DFT results

Cs2LaCuBr6 (P-3m1) was studied in r2SCAN+rVV10, where its unit cell volume equals 343.5 Å³ and its number of atoms in the cell equals 10.
AgCsO4Os (I-4) was studied in r2SCAN, where its unit cell volume equals 320.0 Å³ and its number of formula units Z equals 2.
Within PET-OMat-S (machine-learned potential), As2LaNiPd (F222) is found to have a unit cell volume of 375.0 Å³, a number of atoms in the cell of 20 and a volume per atom of 18.75 Å³.
Within rigid-ion Morse (force field), Ba3ZrTi2O9 (Pmm2) (remark: doubtful) is found to have a unit cell volume (15 atoms) of 203.0 Å³ and a volume per atom of 13.54 Å³.